formula & symmetry & functional & result \\
\hline
SrMg$_{2}$Ag & Cmcm & r2SCAN meta-GGA & unit-cell volume 433.1 Å³; number of atoms in the cell 16; volume per atom 27.07 Å³ \\
CoNiAl$_{2}$ & P4/mmm & DFT (PBEsol) & unit cell volume (Z = 1) 45.99 Å³; volume per atom 11.50 Å³ \\
RbBaInP$_{2}$ & P-4m2 & DFT (PBEsol) & cell volume 195.1 Å³; number of atoms in the cell 5 \\
Ni$_{2}$Se & Cmcm & r2SCAN meta-GGA & volume of the unit cell (Z = 4) 192.4 Å³ \\
MnCo2Ni & P4/mmm & PET-OMat-S (machine-learned potential) & conventional cell volume 44.52 Å³; number of formula units Z 1; volume per atom 11.13 Å³ \\
GdHBr$_{2}$ & P6$_{3}$/mmc & r2SCAN+rVV10 & unit cell volume 180.6 Å³; number of atoms in the cell 8 \\
BiLi$_{2}$Rb & Fm-3m, #225 & DFT-LDA & unit cell volume 393.6 Å³; number of atoms in the cell 16 \\
BiHP$_{4}$O$_{12}$ & P-1 & r2SCAN meta-GGA & unit cell volume 458.6 Å³; number of atoms in the cell 36 \\
Zn$_{2}$Hg$_{2}$SeS$_{2}$Te & Pm & N12 & unit-cell volume 203.1 Å³; number of formula units Z 1; volume per atom 25.38 Å³ \\
DyCrTeO$_{6}$ & P-31c & r2SCAN+U & unit cell volume 220.5 Å³; number of atoms in the cell 18 \\
metaarsenic acid & P1 & r2SCAN meta-GGA & unit-cell volume 180.3 Å³; number of formula units Z 3 \\
TeSeO$_{4}$ & Pmmn & r2SCAN+rVV10 & unit cell volume (12 atoms) 185.6 Å³ \\
4H-zinc sulfide & - & DFT (PBE) & unit cell volume 161.6 Å³; number of atoms in the cell 8 \\
PdGeAs & P213 & r2SCAN meta-GGA & unit cell volume (12 atoms) 221.3 Å³ \\
CsAgTe$_{3}$ & C2/c & r2SCAN meta-GGA & conventional cell volume (Z = 4) 789.8 Å³ \\
MgZr2N3 & C2/c & r2SCAN meta-GGA & unit cell volume (Z = 4) 277.9 Å³ \\
In$_{2}$Te & P-3m1 & r2SCAN+rVV10 & cell volume 206.5 Å³; number of atoms in the cell 6 \\
Ca$_{3}$C$_{6}$P$_{2}$ & P-3m1 & r2SCAN meta-GGA & unit-cell volume 179.0 Å³; number of formula units Z 1 \\
SrAg$_{5}$In & I-4m2 & DFT (PBEsol) & unit-cell volume (14 atoms) 283.5 Å³ \\
YNiHfN$_{3}$ & Pnma & r2SCAN meta-GGA & volume of the conventional unit cell 273.4 Å³; number of formula units Z 4 \\
BaSrNi$_{2}$Zn$_{2}$Ge$_{4}$ & C222 & r2SCAN meta-GGA & conventional cell volume (20 atoms) 388.9 Å³; volume per atom 19.44 Å³ \\
ScTaMo$_{4}$ & F-43m & DFT (PBE) & volume of the conventional unit cell 421.5 Å³; number of atoms in the cell 24 \\
strontium iron tungstate & P2$_{1}$/c & HSE06 hybrid DFT & unit cell volume (Z = 2) 252.0 Å³; volume per atom 12.60 Å³ \\
YNbGe & P4/nmm & r2SCAN meta-GGA & unit cell volume (6 atoms) 127.5 Å³ \\